DFT results

Formula; Symmetry; Method; Result
Cd2HgO3; R-3m, No. 166; r2SCAN; "Fröhlich α (electrons) 0.691; conduction-band polaron binding energy 34 meV; effective mass of the electron polaron 0.22 m₀; effective LO phonon energy ħω_LO 49 meV"
SrErCuS3; Cmcm; r2SCAN; "Fröhlich α (electrons) 1.68; conduction-band polaron binding energy 53 meV; effective mass of the electron polaron 0.85 m₀; Fröhlich α (holes) 2.00; hole-polaron binding energy Eb 63 meV; polaron effective mass mp* (holes) 1.2 m₀"
As2Ca4Te; Fd-3m, No. 227; r2SCAN+rVV10 and r2SCAN; "Fröhlich α (electrons) 1.34; conduction-band polaron binding energy 36 meV; effective mass of the electron polaron 0.63 m₀; Fröhlich α (holes) 2.63; hole-polaron binding energy Eb 72 meV"
AgBiS8Y4; R3m, No. 160; r2SCAN+rVV10 and r2SCAN; "Fröhlich α (electrons) 1.56; conduction-band polaron binding energy 56 meV; effective mass of the electron polaron 0.93 m₀; Fröhlich α (holes) 2.12; hole-polaron binding energy Eb 77 meV; polaron effective mass mp* (holes) 1.9 m₀"
huntite-type yttrium aluminum borate; -; r2SCAN; "Fröhlich α (electrons) 6.62; effective LO phonon energy ħω_LO 73 meV"
fluorite zirconium dioxide; -; r2SCAN; "Fröhlich α (electrons) 2.10; conduction-band polaron binding energy 178 meV; effective mass of the electron polaron 1.5 m₀; Fröhlich α (holes) 2.17; hole-polaron binding energy Eb 184 meV; polaron effective mass mp* (holes) 1.4 m₀"
Ag2BaTe2; Pnma, No. 62; r2SCAN+rVV10 and r2SCAN; "Fröhlich α (electrons) 0.837; conduction-band polaron binding energy 12 meV; effective mass of the electron polaron 0.35 m₀; Fröhlich α (holes) 1.07; hole-polaron binding energy Eb 16 meV; polaron effective mass mp* (holes) 0.53 m₀"
Ca3O7Sn2; Cmc21, No. 36; r2SCAN; "Fröhlich α (electrons) 1.91; conduction-band polaron binding energy 128 meV; effective mass of the electron polaron 0.65 m₀; effective LO phonon energy ħω_LO 65 meV"
n = 2 Ruddlesden–Popper Ba3Hf2S7; -; r2SCAN+rVV10 and r2SCAN; "Fröhlich α (electrons) 1.51; conduction-band polaron binding energy 52 meV; effective mass of the electron polaron 0.45 m₀; Fröhlich α (holes) 2.45; hole-polaron binding energy Eb 85 meV; polaron effective mass mp* (holes) 1.5 m₀"
MgGaAlO4; P4122; r2SCAN; "Fröhlich α (electrons) 1.49; conduction-band polaron binding energy 137 meV; effective mass of the electron polaron 0.47 m₀; Fröhlich α (holes) 3.96; hole-polaron binding energy Eb 376 meV"
kurgantaite SrCaB5O9Cl·H2O; -; r2SCAN; "Fröhlich α (electrons) 3.82; conduction-band polaron binding energy 186 meV; effective mass of the electron polaron 1.3 m₀; Fröhlich α (holes) 11.8; effective LO phonon energy ħω_LO 46 meV"
AgCsN2O6; C2/m, No. 12; r2SCAN; "Fröhlich α (electrons) 15.3; effective LO phonon energy ħω_LO 20 meV"
ilmenite-type ZnTiO3; R-3; r2SCAN; "Fröhlich α (electrons) 4.07; conduction-band polaron binding energy 332 meV; Fröhlich α (holes) 2.53; hole-polaron binding energy Eb 204 meV"
GeO4Sn; I41md, No. 109; r2SCAN; "Fröhlich α (electrons) 1.18; conduction-band polaron binding energy 87 meV; effective mass of the electron polaron 0.29 m₀; Fröhlich α (holes) 2.92; hole-polaron binding energy Eb 222 meV; polaron effective mass mp* (holes) 2.7 m₀"
silver monofluorophosphate; C2/c, No. 15; r2SCAN; "Fröhlich α (electrons) 2.81; conduction-band polaron binding energy 95 meV; effective mass of the electron polaron 0.85 m₀; effective LO phonon energy ħω_LO 33 meV"
Al6Cd4O12S; I-43m, No. 217; r2SCAN; "Fröhlich α (electrons) 1.90; conduction-band polaron binding energy 103 meV; effective mass of the electron polaron 0.57 m₀; Fröhlich α (holes) 10.3; effective LO phonon energy ħω_LO 53 meV"
BPSe4; I-4, No. 82; r2SCAN; "Fröhlich α (electrons) 0.479; conduction-band polaron binding energy 20 meV; effective mass of the electron polaron 1.2 m₀; Fröhlich α (holes) 0.319; hole-polaron binding energy Eb 14 meV; polaron effective mass mp* (holes) 0.49 m₀"
calcium fluoride; Fm-3m, No. 225; r2SCAN; "Fröhlich α (electrons) 3.63; conduction-band polaron binding energy 225 meV; effective mass of the electron polaron 1.3 m₀; effective LO phonon energy ħω_LO 59 meV"
hafnium oxysulfide; P213, No. 198; r2SCAN; "Fröhlich α (electrons) 1.42; conduction-band polaron binding energy 82 meV; effective mass of the electron polaron 1.3 m₀; Fröhlich α (holes) 1.37; hole-polaron binding energy Eb 79 meV; polaron effective mass mp* (holes) 1.6 m₀"
AsBa2BiMg; Cmc21, No. 36; r2SCAN+rVV10 and r2SCAN; "Fröhlich α (electrons) 0.527; conduction-band polaron binding energy 9.8 meV; effective mass of the electron polaron 0.19 m₀; Fröhlich α (holes) 0.879; hole-polaron binding energy Eb 16 meV; polaron effective mass mp* (holes) 0.41 m₀"
Mg4Se3Te; R3m, No. 160; r2SCAN+rVV10 and r2SCAN; "Fröhlich α (electrons) 0.664; conduction-band polaron binding energy 27 meV; effective mass of the electron polaron 0.24 m₀"
Mg2Ga2Te5; P-3m1; r2SCAN+rVV10 and r2SCAN; "Fröhlich α (electrons) 0.368; conduction-band polaron binding energy 8.6 meV; effective mass of the electron polaron 0.12 m₀; Fröhlich α (holes) 1.26; hole-polaron binding energy Eb 30 meV; effective LO phonon energy ħω_LO 23 meV"
CaAl6(SO4)4(OH)12; R-3m; r2SCAN+rVV10 and r2SCAN; "Fröhlich α (electrons) 2.54; conduction-band polaron binding energy 188 meV; effective mass of the electron polaron 0.85 m₀; Fröhlich α (holes) 8.20; effective LO phonon energy ħω_LO 71 meV"
AgF6O2SSb; P21/c, No. 14; r2SCAN; "Fröhlich α (electrons) 27.4; effective LO phonon energy ħω_LO 27 meV"